First-principles data

## zirconium dodecaboride (Fm-3m, cubic)
r2SCAN results
optical reflectivity R at 450 nm: 32 %
optical reflectivity R at 550 nm: 23 %
optical reflectivity R at 633 nm: 27 %
optical reflectivity R at 650 nm: 37 %

## Ti3SbTe3 (P6_3/m, hexagonal)
r²SCAN+rVV10 results
C11: 71.2 GPa
C12: 29.2 GPa
C13: 31.9 GPa
C33: 94.0 GPa
C44: 44.1 GPa

## barium hafnium nitride (Ba7HfN6) (Pbcn, orthorhombic)
r2SCAN results
energy above the convex hull: 33 meV atom⁻¹
crystal binding energy relative to isolated atoms: 4.39 eV per atom
mass per unit volume: 6.25 g cm⁻³
DFT+SOC formation energy: -0.870 eV per atom

## intermetallic NbRhNi4 (F-43m, cubic), Cr(Nb) center, 1 of 4 replaced
PBEsol results
DOS near EF (about ±0.4 eV): 1.279 states/eV per atom
degree of spin polarisation around EF: 9.66 %
cell spin magnetic moment: 0.577 μB
max. atomic spin moment ms: 1.859 μB

## monoclinic zirconium oxide, Sr(Zr) center
PBE0 results
remark: the host may rearrange around Sr_Zr(+2); the host may rearrange around Sr_Zr(0)
trap level Et − Ev (0/2+): 0.72 eV

## barium silver lead fluoride (BaAgPb2F8) (P-1, triclinic)
r2SCAN results
Néel temperature: 4.1 K
magnetic transition temperature from mean-field theory (MFT): 6.7 K
paramagnetic Curie temperature θp: -2.3 K
total magnon bandwidth W_mag: 4.6 meV
spin-wave velocity along the fastest direction: 2.0 km/s
slowest magnon speed: 0.98 km/s

## Cr2(SO4)3 (P21/c)
r²SCAN+U results
effective hole mass along a direction 17° from the a axis: 22 m₀
hole effective mass along b: 37 m₀
effective hole mass along a direction tilted 17° from the normal to the a–b plane: 38 m₀

## Rb2CaZnAs2 (Ibam)
r²SCAN+rVV10 results
energy above the convex hull: 35 meV atom⁻¹
crystal binding energy relative to isolated atoms: 2.72 eV per atom
mass per unit volume: 3.97 g cm⁻³

## ScZr2Ga (P4/mmm)
r2SCAN results
C11: 129 GPa
C12: 75.4 GPa
C13: 61.6 GPa
C33: 120 GPa
C44: 60.7 GPa
C66: 44.6 GPa

## sodium thallium silver iodide (NaTl2AgI4) (P2/m, monoclinic)
HSE06 results
calculated smallest valence-to-conduction band separation at the same k-point: 2.85 eV
bandgap calculated with spin–orbit coupling (SOC): 2.50 eV
calculated lowest direct bandgap including spin-orbit interaction: 2.58 eV

## cobalt manganese selenide (Co5MnSe8) (F-43m, cubic)
r2SCAN results
average on-site IFC (Co): 193 N/m
average on-site IFC (Mn): 132 N/m
average on-site IFC (Se): 159 N/m

## lanthanum scandium aluminum nitride (LaSc2AlN4) (Pmmm, orthorhombic)
r2SCAN results
heat of formation: -1.55 eV per atom

## C9H9Br3N2O3 (P-1, triclinic)
r²SCAN with spin–orbit coupling results
valence-band spin splitting: 0.00 meV
k-linear spin-splitting coefficient of the valence band: 0.00 eV Å
SOC-induced conduction-band spin splitting: 0.00 meV
CB spin-splitting coefficient α: 0.00 eV Å

## C14H14N2O4Zn (P-1, triclinic)
r²SCAN+rVV10 results
electron effective mass me* at 15° from a: 4.1 m₀
conduction-band effective mass 17° off the ac-plane normal: 5.4 m₀
conduction-band effective mass at 19° from [1−11]: 11 m₀

## Pd4Pt3Au2 (C2/m)
r2SCAN results
net magnetic moment μ: 0.23 μB/atom

## fluorite cadmium(II) fluoride
vdW-DF-cx results
bulk elastic modulus: 104 GPa
experimental value: bulk modulus 105.4 GPa (adiabatic)